formula	space group	case	theory	result
Mo$_{0.639}$W$_{0.361}$Se$_2$	P6$_3$/mmc	configurationally random alloy	HSE06	K-point conduction-band edge measured from the valence-band top 1.60 eV
CuAl$_{0.367}$Sc$_{0.633}$O$_2$	R$\bar{3}$m	configurationally random alloy	HSE06	conduction band edge near k = (0.46, 0, 1.02) relative to the VBM 3.59 eV; bandgap to the zone-center conduction band edge 3.74 eV
ZrGe0.5Si0.5O4	I41/a	random alloy	HSE06	conduction band edge near k = (0.39, 0.39, 0.89) relative to the VBM 6.02 eV; conduction band edge near k = (0, 0, 0.64) relative to the VBM 6.13 eV
Ba$_{0.5}$Ca$_{0.5}$MoO$_4$	I4$_1$/a	configurationally random alloy	HSE06	conduction band edge near k = (0.38, 0.36, 1) relative to the VBM 5.43 eV
Sc0.875Y0.125AlO3	Pnma	random alloy	HSE06	E$_g$ to the CB edge at the BZ-boundary k-point (0, 0.5, 0.5) 6.60 eV; conduction band edge near k = (0, 0, 0.27) relative to the VBM 6.67 eV; conduction band edge near k = (0, 0.43, 0) relative to the VBM 6.69 eV; E$_g$ to the CB edge at the BZ-boundary k-point (0.5, 0, 0) 6.74 eV; conduction band edge near k = (0.33, 0, 0) relative to the VBM 6.75 eV; conduction band edge near k = (0, 0, 0.13) relative to the VBM 6.81 eV